First-principles data

Y<sub>3</sub>SbS (space group Pnma)
functional: r2SCAN+rVV10
⟨q<sub>Bader</sub>⟩(Y): 1.32 e
⟨q<sub>Bader</sub>⟩(Sb): -2.13 e
⟨q<sub>Bader</sub>⟩(S): -1.83 e

YAlGeO<sub>5</sub> (space group Pbam), neutral missing aluminum atom, in the aluminum-rich limit
functional: DFT (r2SCAN)
formation energy without structural relaxation: 14.00 eV
net moment change: 1 Bohr magnetons